Calculated properties

As2Mg2Ra [P-3m1, #164]
functional: hybrid DFT (HSE06)
calculated least direct gap: 1.84 eV
calculated band gap with spin-orbit coupling: 1.59 eV
calculated least direct gap with spin-orbit coupling: 1.73 eV

LaAcAl2O6 [P4/mmm]
functional: hybrid DFT (HSE06)
calculated least direct gap: 5.24 eV
calculated band gap with spin-orbit coupling: 5.10 eV
energy above competing phases: 8 meV/atom